First-principles data

1. KCu3O2 [P-3m1], on the lattice of RbCu3O2: PBE0-1/3 theoretical smallest direct gap 4.123 eV